Simulation summary

HSE06 gives Mo2GeSi3 (P4/nmm) a density of states within about 0.4 eV of the Fermi level of 0.063 states/eV per atom.
r²SCAN gives Cu substituting for Ag in AgSn5 (Fmmm) (1 in 4) a density of states within about 0.4 eV of the Fermi level of 0.417 states/eV per atom.
HSE06 gives Pb(Pd) in Pd2TeSe6 (P-31m, No. 162) (1 in 6) a density of states within about 0.4 eV of the Fermi level of 0.309 states/eV per atom.
GGA-PBEsol gives Ti2Nb2MoCo3 (P4mm, No. 99) (2 + 2 superlattice) a density of states within about 0.4 eV of the Fermi level of 1.057 states/eV per atom, a spin polarisation near the Fermi level of 5.70 % and a largest spin moment on one atom of 0.994 μB.
HSE06 gives Hf3TiPd2 (P4mm, No. 99) a density of states within about 0.4 eV of the Fermi level of 0.545 states/eV per atom.
r²SCAN predicts that neutral V(Sr) in Sr3Rh2Cu (R-3c, No. 167) (24-atom cell) has a density of states within about 0.4 eV of the Fermi level of 0.535 states/eV per atom.
r²SCAN predicts that FeNi5Pt (Imm2) has a density of states within about 0.4 eV of the Fermi level of 0.963 states/eV per atom, a spin polarisation near the Fermi level of -68.76 % and a largest spin moment on one atom of 3.070 μB.
HSE06 gives MoWCr10 (P-1, No. 2) a density of states within about 0.4 eV of the Fermi level of 0.449 states/eV per atom.
r²SCAN gives CrTe5 (Cmcm, No. 63) a density of states within about 0.4 eV of the Fermi level of 0.412 states/eV per atom, a spin polarisation near the Fermi level of 64.28 % and a largest spin moment on one atom of 3.093 μB.
OFR2 gives Pt2TeSeS2 (P3m1, No. 156) (1 + 1 superlattice) a density of states within about 0.4 eV of the Fermi level of 0.250 states/eV per atom.
HSE06 gives Y4SiPTe2 (P2/m, No. 10) a density of states within about 0.4 eV of the Fermi level of 0.243 states/eV per atom.
GGA-PBEsol gives Cd substituting for Al (10-fold site) in PdAl2 (Pnma) (1 in 16) a density of states within about 0.4 eV of the Fermi level of 0.189 states/eV per atom.